{"compound": "LaScO3/SrSnO3 heterostructure, coherently strained to (001)-oriented LaScO3", "method": "a dielectric-dependent hybrid+SOC", "remark": "this method failed a lab check: barrier for electrons", "Ec(second layer) - Ec(first layer) [eV]": -2.504}
{"compound": "ZnSeTe (Te fraction 0.625)/MgS0.8125Se0.125Te0.0625 heterostructure, coherently strained to (001)-oriented ZnSe0.375Te0.625", "method": "HSE06+SOC", "Ec(second layer) - Ec(first layer) [eV]": 0.263, "Ev(first layer) - Ev(second layer) [eV]": 1.363, "calculated Eg(first layer) [eV]": 1.855, "calculated Eg(second layer) [eV]": 3.481}
{"compound": "In0.375Al0.625As0.4375P0.5625/AlAs heterostructure, coherently strained to (001)-oriented GaAs", "method": "HSE06+SOC", "Ec(second layer) - Ec(first layer) [eV]": -0.052, "Ev(first layer) - Ev(second layer) [eV]": 0.024, "calculated Eg(first layer) [eV]": 1.999, "calculated Eg(second layer) [eV]": 1.971}
{"compound": "AlGaSb (Al fraction 0.125)/InAlAs (In fraction 0.4375) heterostructure, coherently strained to (001)-oriented AlAs0.5Sb0.5", "method": "HSE06+SOC", "Ec(second layer) - Ec(first layer) [eV]": -0.343, "Ev(first layer) - Ev(second layer) [eV]": 1.06, "calculated Eg(first layer) [eV]": 0.752, "calculated Eg(second layer) [eV]": 1.47}
{"compound": "InGaAs (In fraction 0.4375)/AlAsSb (Sb fraction 0.4375) heterostructure, coherently strained to (001)-oriented InP", "method": "HSE06+SOC", "Ec(second layer) - Ec(first layer) [eV]": 0.804, "Ev(first layer) - Ev(second layer) [eV]": 0.121, "calculated Eg(first layer) [eV]": 0.627, "calculated Eg(second layer) [eV]": 1.55}
{"compound": "Cd0.625Mg0.375S0.5625Te0.4375/CdMgSe (Cd fraction 0.75) heterostructure, coherently strained to (001)-oriented CdS0.5625Se0.4375", "method": "HSE06+SOC", "Ec(second layer) - Ec(first layer) [eV]": -0.336, "Ev(first layer) - Ev(second layer) [eV]": 0.393, "calculated Eg(first layer) [eV]": 1.776, "calculated Eg(second layer) [eV]": 1.833}
{"compound": "SiGe (Ge fraction 0.40625)/SiGe (Ge fraction 0.78125) heterostructure, coherently strained to (001)-oriented Si0.59375Ge0.40625", "method": "HSE06+SOC", "Ec(second layer) - Ec(first layer) [eV]": 0.198, "Ev(first layer) - Ev(second layer) [eV]": -0.388, "calculated Eg(first layer) [eV]": 0.978, "calculated Eg(second layer) [eV]": 0.787}
{"compound": "Ge/AlAs0.9375P0.0625 on Ge(110)", "method": "HSE06+SOC", "remark": "this method failed a lab check: barrier for electrons", "Ec(second layer) - Ec(first layer) [eV]": -0.025}
{"compound": "Al0.875Ga0.125As0.625P0.375/GaAs on GaAs(110)", "method": "HSE06+SOC", "Ec(second layer) - Ec(first layer) [eV]": -0.042, "Ev(first layer) - Ev(second layer) [eV]": -0.631, "calculated Eg(first layer) [eV]": 1.978, "calculated Eg(second layer) [eV]": 1.304}
{"compound": "ZnTe/Zn0.5625Cd0.4375Se0.5Te0.5 heterostructure, coherently strained to (001)-oriented GaSb", "method": "HSE06+SOC", "Ec(second layer) - Ec(first layer) [eV]": -0.775, "Ev(first layer) - Ev(second layer) [eV]": 0.302, "calculated Eg(first layer) [eV]": 1.959, "calculated Eg(second layer) [eV]": 1.486}
{"compound": "KNbO3/AgNbO3 on KTa0.5Nb0.5O3(001)", "method": "a dielectric-dependent hybrid+SOC", "remark": "this method failed a lab check: barrier for electrons", "Ec(second layer) - Ec(first layer) [eV]": 0.0188}
{"compound": "BiInO3/LaLuO3 heterostructure, coherently strained to (001)-oriented LaLuO3", "method": "a dielectric-dependent hybrid+SOC", "remark": "this method failed a lab check: barrier for electrons", "Ec(second layer) - Ec(first layer) [eV]": 2.783}